First-principles data

r2SCAN predicts that NbFeNi (Imma, #74) has a total magnetic moment per atom of 0.00 μB per atom. PBEsol predicts that L12 PdCu₃ has a total magnetic moment per atom of 0.00 μB per atom. r2SCAN+U predicts that Cu₃ZnCr₄O₁₂ (Im3̄, #204) has a total magnetic moment per atom of 0.00 μB per atom. r2SCAN+U+rVV10 gives Cs₂SrMnBr₆ (P3̄m1, #164) a total magnetic moment per atom of 0.00 μB per atom. r2SCAN+U predicts that In₂VF₄ (Pbam, #55) has a total magnetic moment per atom of 0.00 μB per atom. r2SCAN predicts that Zr₆Tc₅Au (P3̄m1, #164) has a total magnetic moment per atom of 0.00 μB per atom. r2SCAN+rVV10 predicts that arsenic triselenide (R3, #146) has a total magnetic moment per atom of 0.00 μB per atom. r2SCAN predicts that FeO₂I (C2/m, #12) has a total magnetic moment per atom of 0.00 μB per atom.